Calculated properties

monoclinic LaAsS₂ (Cm) / mTASK (remark: doubtful) / average electron effective mass 0.64 m_0
Mn3Fe2O8 (C2/m) / r²SCAN+U / volume per atom 10.4 Å³/atom
AlInP₂ (112) [P4̄m2] [zincblende (110)]/zinc tin phosphide (110) [I4̄2d] heterostructure, lattice match 2 / r²SCAN+rVV10 (remark: not checked against measurements) / valence band offset of AlInP₂ with respect to ZnSnP₂ -0.30 eV / conduction band offset of AlInP₂ with respect to ZnSnP₂ 0.21 eV
monoclinic LiAuF₄ (C2/c), V_Li defect / r²SCAN with HSE06 band edges (remark: further charges may be stable) / emission linewidth at 300 K for electron capture by the 0 charge state 0.57 eV
tetragonal CrAsO₄ (I4₁md) / r²SCAN+U / E_form -1.81 eV per atom [observed: CrAsO4 (phase not stated): formation enthalpy -1062.1 kJ/mol (298.15 K)]
LaCu2Al4Si (P4/nmm) / r2SCAN meta-GGA / B0 100 GPa
monoclinic ZrO₂, (Hf_Zr–Mg_Zr) defect complex / PBE0 (remark: the host may rearrange around Hf_Zr–Mg_Zr(+1)) / donor level (+/0) above Ev 1.05 eV
orthorhombic Au₅Al₂Bi (Immm) / r2SCAN meta-GGA / mean Bader effective charge QB of Au -0.91 e / mean Bader effective charge QB of Al 1.99 e / mean Bader effective charge QB of Bi 0.57 e